DFT results

According to DFT (PBEsol), Y₆C₃Se₂S in C2/m has a density of states within about 0.4 eV of the Fermi level of 0.153 states/eV per atom.
According to r2SCAN meta-GGA, ScRbO₂ in R-3m (at 600 K) has a lattice thermal conductivity within one 100 nm grain (a) of 3.9 W/(m K), a lattice thermal conductivity within one 100 nm grain (b) of 3.9 W/(m K) and a lattice thermal conductivity within one 100 nm grain (c) of 2.0 W/(m K).
At the r2SCAN meta-GGA level, Fe3N2 in I4/mmm (spins alternating (100) planes) shows a density of 6.584 g/cm³ and a mean distance to the nearest neighbour of 1.937 Å.
According to PET-MAD-S 1.6 (machine-learned potential), AlAgCsFrCl₆ in F-43m has a longitudinal speed of sound in a polycrystal of 3.478 km/s, a transverse speed of sound in a polycrystal of 1.907 km/s and an elastic Debye temperature of 210.9 K.